DFT results

r2SCAN with independent particles and HSE06's gap gives TiLiOF3 (Pc, no. 7) (gap: HSE06, wavelength: 546, thickness: 500) a spread of the absorption onset energy E_onset between polarisations of 0.80 eV, an abs. coeff. (546 nm) of 0.00 per μm, a theoretical maximum solar cell efficiency for a film 500 nm thick of 0.0 %, a high-frequency dielectric constant ε∞ in the independent-particle approximation of 3.12 and a V-number of 27.8.

r2SCAN+U with independent particles and r2SCAN+U's gap predicts that NbCuO3F (P-1, no. 2) has a spread of the absorption onset energy E_onset between polarisations of 0.36 eV, a high-frequency dielectric constant ε∞ in the independent-particle approximation of 4.92, an abs. coeff. (589 nm) of 0.00 per μm and a theoretical maximum solar cell efficiency for a film 30 nm thick of 3.8 %.